Simulation summary

r²SCAN+rVV10 run on IrSi(101) (Pnma)/PbSe(100) (Fm-3m) finished: smallest cross-interface atomic separation = 2.32 Å, interface dipole = 0.82 eV
r2SCAN meta-GGA run on Sr3Al8 (Immm, orthorhombic) finished: L* (CIELAB colour) = 80, a* (CIELAB colour) = -2, CIELAB b* = -1, CIELAB chroma C* = 2
r2SCAN meta-GGA run on LaRh2Si2 (I4/mmm) finished: lanthanum 5d density of states at the Fermi energy per eV per lanthanum atom = 0.76, lanthanum 4f density of states at the Fermi energy per eV per lanthanum atom = 0.077, rhodium 4d density of states at the Fermi energy per eV per rhodium atom = 0.43, silicon 3p density of states at the Fermi energy per eV per silicon atom = 0.28
MACE-MPA-0 (machine-learned potential) run on Mo2TiSi3 (Amm2, orthorhombic), uniaxially strained by +1.5% along [010] finished: volume = 14.3 Å3/atom